Computed values

| Formula | Space group | Theory | Result |
|---|---|---|---|
| Sc8CoZn3 | P63mc, #186 | r2SCAN | Sc–Co nearest-neighbor distance 2.46 Å; Sc–Zn nearest-neighbor distance 2.76 Å |
| Li2Au | Pnma, #62 | r2SCAN | Li–Au nearest-neighbor distance 2.69 Å; nearest-neighbour spacing d(Li–Li) 2.71 Å |
| NaV(NH3)O3 | P63, #173 | r2SCAN | N–H nearest-neighbor distance 1.03 Å; V–O nearest-neighbor distance 1.67 Å; Na–O nearest-neighbor distance 2.42 Å |
| CsPtNpS3 | Cmcm, #63 | r2SCAN+rVV10 | Pt–S nearest-neighbor distance 2.36 Å; Np–S nearest-neighbor distance 2.71 Å; Cs–S nearest-neighbor distance 3.48 Å |
| MnFe7 | Im-3m, #229 | r2SCAN | nearest-neighbour spacing d(Fe–Fe) 2.51 Å; Mn–Fe nearest-neighbor distance 2.51 Å |
| B8S16 | P21/c, #14 | r2SCAN+rVV10 | B–S nearest-neighbor distance 1.80 Å |
| tungsten oxytetrabromide | I4/m, #87 | r2SCAN+rVV10 | W–O nearest-neighbor distance 1.88 Å; W–Br nearest-neighbor distance 2.46 Å |
| Ir3Zn2Ga2 | R-3m, #166 | r2SCAN | Ir–Ga nearest-neighbor distance 2.49 Å; Ir–Zn nearest-neighbor distance 2.52 Å |
| Ca2Pd3Al | R-3m | r2SCAN | Pd–Al nearest-neighbor distance 2.61 Å; Ca–Pd nearest-neighbor distance 2.99 Å |
| Mn2Pt4Cu3 | C2/m, #12 | r2SCAN | nearest-neighbour spacing d(Cu–Cu) 2.59 Å; Pt–Cu nearest-neighbor distance 2.62 Å; Mn–Pt nearest-neighbor distance 2.67 Å |
| La8Ru3Ir2 | C2/m, #12 | r2SCAN | La–Ru nearest-neighbor distance 2.73 Å; La–Ir nearest-neighbor distance 2.85 Å |
| RbSr(CO3)F | P-6m2, #187 | r2SCAN | C–O nearest-neighbor distance 1.29 Å; Sr–F nearest-neighbor distance 2.40 Å; Rb–O nearest-neighbor distance 2.98 Å |
| LiCuP3O9 | P-1 | r2SCAN | P–O nearest-neighbor distance 1.47 Å; Cu–O nearest-neighbor distance 1.92 Å; Li–O nearest-neighbor distance 1.96 Å |
| Fe2NiPt3 | P4/mmm, #123 | r2SCAN | Ni–Pt nearest-neighbor distance 2.64 Å; Fe–Pt nearest-neighbor distance 2.68 Å |
| MnIrSe4 | P2/m, #10 | r2SCAN+rVV10 | Ir–Se nearest-neighbor distance 2.48 Å; Mn–Se nearest-neighbor distance 2.48 Å |
| Y10NiZn3 | P63/mmc | r2SCAN | Y–Ni nearest-neighbor distance 2.72 Å; Y–Zn nearest-neighbor distance 3.05 Å |